First-principles data

1. tetragonal VRh<sub>4</sub>Zn<sub>2</sub>In (P4/mmm): r²SCAN Im ε<sub>inter</sub> at ħω = 3 eV 20, Im ε<sub>inter</sub> at ħω = 5 eV 6.8
2. tetragonal TiRh<sub>2</sub>Zn (P4/mmm): r²SCAN Im ε<sub>inter</sub> at ħω = 3 eV 30, Im ε<sub>inter</sub> at ħω = 5 eV 10
3. orthorhombic PdCu<sub>3</sub>Al<sub>2</sub> (Fddd): r²SCAN Im ε<sub>inter</sub> at ħω = 0.5 eV 78, Im ε<sub>inter</sub> at ħω = 0.75 eV 36, Im ε<sub>inter</sub> at ħω = 1 eV 36, Im ε<sub>inter</sub> at ħω = 1.25 eV 27, Im ε<sub>inter</sub> at ħω = 1.5 eV 17, Im ε<sub>inter</sub> at ħω = 2 eV 8.5
4. SrCu4P3 (P4/mmm): r²SCAN Im ε<sub>inter</sub> at ħω = 0.5 eV 18, Im ε<sub>inter</sub> at ħω = 0.75 eV 14, Im ε<sub>inter</sub> at ħω = 1 eV 7.1, Im ε<sub>inter</sub> at ħω = 1.25 eV 4.8, Im ε<sub>inter</sub> at ħω = 1.5 eV 4.9, Im ε<sub>inter</sub> at ħω = 2 eV 6.7
5. tetragonal Fe<sub>2</sub>AlSi (P4/mmm): r²SCAN Im ε<sub>inter</sub> at ħω = 0.5 eV 16, Im ε<sub>inter</sub> at ħω = 0.75 eV 6.8, Im ε<sub>inter</sub> at ħω = 1 eV 4.7, Im ε<sub>inter</sub> at ħω = 1.25 eV 6.6, Im ε<sub>inter</sub> at ħω = 1.5 eV 9.6, Im ε<sub>inter</sub> at ħω = 2 eV 18
6. tetragonal YAuO (P4/nmm): r²SCAN Im ε<sub>inter</sub> at ħω = 0.5 eV 18, Im ε<sub>inter</sub> at ħω = 0.75 eV 11, Im ε<sub>inter</sub> at ħω = 1 eV 8.4, Im ε<sub>inter</sub> at ħω = 1.25 eV 7.2, Im ε<sub>inter</sub> at ħω = 1.5 eV 7.6, Im ε<sub>inter</sub> at ħω = 2 eV 23
7. tetragonal Cu<sub>12</sub>Zn<sub>3</sub>Si (P4/mmm): r²SCAN Im ε<sub>inter</sub> at ħω = 3 eV 8.4, Im ε<sub>inter</sub> at ħω = 5 eV 6.5
8. tetragonal Sc<sub>3</sub>PdPt<sub>2</sub> (P4/mmm): r²SCAN Im ε<sub>inter</sub> at ħω = 3 eV 3.0, Im ε<sub>inter</sub> at ħω = 5 eV 18
9. tetragonal Ni<sub>9</sub>AlAs<sub>2</sub> (P4/mmm): r²SCAN Im ε<sub>inter</sub> at ħω = 0.5 eV 41, Im ε<sub>inter</sub> at ħω = 0.75 eV 38, Im ε<sub>inter</sub> at ħω = 1 eV 44, Im ε<sub>inter</sub> at ħω = 1.25 eV 66, Im ε<sub>inter</sub> at ħω = 1.5 eV 57, Im ε<sub>inter</sub> at ħω = 2 eV 26
10. orthorhombic Sc<sub>2</sub>CoZn (Cmcm): r²SCAN Im ε<sub>inter</sub> at ħω = 3 eV 13, Im ε<sub>inter</sub> at ħω = 5 eV 6.8
11. tetragonal Mn<sub>2</sub>CuGa<sub>4</sub> (I4/mmm): r²SCAN Im ε<sub>inter</sub> at ħω = 0.5 eV 59, Im ε<sub>inter</sub> at ħω = 0.75 eV 37, Im ε<sub>inter</sub> at ħω = 1 eV 27, Im ε<sub>inter</sub> at ħω = 1.25 eV 18, Im ε<sub>inter</sub> at ħω = 1.5 eV 15, Im ε<sub>inter</sub> at ħω = 2 eV 16
12. tetragonal BaAl<sub>3</sub>Si (I4mm): r²SCAN Im ε<sub>inter</sub> at ħω = 3 eV 18, Im ε<sub>inter</sub> at ħω = 5 eV 4.8
13. hexagonal SrRh<sub>6</sub>B<sub>4</sub> (P6/mmm): r²SCAN Im ε<sub>inter</sub> at ħω = 3 eV 8.2, Im ε<sub>inter</sub> at ħω = 5 eV 8.4
14. monoclinic Y<sub>8</sub>NiSn<sub>2</sub> (C2/m): r²SCAN Im ε<sub>inter</sub> at ħω = 3 eV 11, Im ε<sub>inter</sub> at ħω = 5 eV 5.9
15. La2Pt4GeSb3 (P-4m2): r²SCAN Im ε<sub>inter</sub> at ħω = 0.5 eV 44, Im ε<sub>inter</sub> at ħω = 0.75 eV 27, Im ε<sub>inter</sub> at ħω = 1 eV 23, Im ε<sub>inter</sub> at ħω = 1.25 eV 18, Im ε<sub>inter</sub> at ħω = 1.5 eV 16, Im ε<sub>inter</sub> at ħω = 2 eV 16
16. Heusler MgPd<sub>2</sub>In: r²SCAN Im ε<sub>inter</sub> at ħω = 3 eV 5.2, Im ε<sub>inter</sub> at ħω = 5 eV 5.5
17. trigonal CaLa<sub>3</sub>Al<sub>8</sub> (P3m1): r²SCAN Im ε<sub>inter</sub> at ħω = 0.5 eV 98, Im ε<sub>inter</sub> at ħω = 0.75 eV 54, Im ε<sub>inter</sub> at ħω = 1 eV 39, Im ε<sub>inter</sub> at ħω = 1.25 eV 34, Im ε<sub>inter</sub> at ħω = 1.5 eV 31, Im ε<sub>inter</sub> at ħω = 2 eV 27
18. tetragonal MnRh<sub>2</sub>Ir (P4/mmm): r²SCAN Im ε<sub>inter</sub> at ħω = 0.5 eV 196, Im ε<sub>inter</sub> at ħω = 0.75 eV 100, Im ε<sub>inter</sub> at ħω = 1 eV 71, Im ε<sub>inter</sub> at ħω = 1.25 eV 56, Im ε<sub>inter</sub> at ħω = 1.5 eV 44, Im ε<sub>inter</sub> at ħω = 2 eV 32
19. monoclinic Ta<sub>4</sub>Nb<sub>5</sub>Pt<sub>2</sub> (C2/m): r²SCAN Im ε<sub>inter</sub> at ħω = 0.5 eV 140, Im ε<sub>inter</sub> at ħω = 0.75 eV 94, Im ε<sub>inter</sub> at ħω = 1 eV 70, Im ε<sub>inter</sub> at ħω = 1.25 eV 51, Im ε<sub>inter</sub> at ħω = 1.5 eV 40, Im ε<sub>inter</sub> at ħω = 2 eV 28
20. tetragonal LaNiSi (I4<sub>1</sub>md): r²SCAN Im ε<sub>inter</sub> at ħω = 0.5 eV 70, Im ε<sub>inter</sub> at ħω = 0.75 eV 46, Im ε<sub>inter</sub> at ħω = 1 eV 45, Im ε<sub>inter</sub> at ħω = 1.25 eV 26, Im ε<sub>inter</sub> at ħω = 1.5 eV 17, Im ε<sub>inter</sub> at ħω = 2 eV 16
21. orthorhombic Sc<sub>4</sub>PtGe<sub>3</sub> (Pmm2): r²SCAN Im ε<sub>inter</sub> at ħω = 3 eV 12, Im ε<sub>inter</sub> at ħω = 5 eV 9.8
22. orthorhombic TaNiCu<sub>2</sub> (Pmmn): r²SCAN Im ε<sub>inter</sub> at ħω = 3 eV 19, Im ε<sub>inter</sub> at ħω = 5 eV 11
23. Sc4NiPt2Ag (R-3m): r²SCAN Im ε<sub>inter</sub> at ħω = 3 eV 6.5, Im ε<sub>inter</sub> at ħω = 5 eV 10
24. cubic ScHfIrZn (F-43m): r²SCAN Im ε<sub>inter</sub> at ħω = 3 eV 12, Im ε<sub>inter</sub> at ħω = 5 eV 13